Computed values

At the rSCAN level, HfS (P63/mmc, no. 194) (on the lattice of TiS) shows a density of states within about 0.2 eV of the Fermi energy of 0.395 states/eV per atom and an average vF of 4.705 10⁵ m/s.
At the DFT-HSE06 level, CrCoPt2 (P4/mmm, no. 123) (+3% biaxial strain in the (001) plane) shows a calculated band-gap energy of 0.00 eV.
At the DFT (LDA) level, TlSe-type TlInTe2 shows a formation enthalpy of -0.31 eV/atom.
At the DFT-r2SCAN level, stannite-type Cu2HgSnSe4 shows a color coordinate L* of 60, a CIELAB a* of -2, a CIELAB b* of 4 and a chroma C* of 4.